{"formula": "ZnGeAs2", "sg": "P-4m2", "case": "Ga substituting for Ge, 1 in 8", "xc": "PBEsol", "remark": "doubtful", "density of states within about 0.4 eV of the Fermi level [states/eV per atom]": 0.213}
{"formula": "Ni7Pd9", "sg": "I4/mmm", "xc": "HSE06", "remark": "doubtful: the run may have ended in a false, metastable or unconverged electronic or spin state", "density of states within about 0.4 eV of the Fermi level [states/eV per atom]": 0.365, "spin polarisation near the Fermi level [%]": -8.67, "largest spin moment on one atom [μB]": 1.549}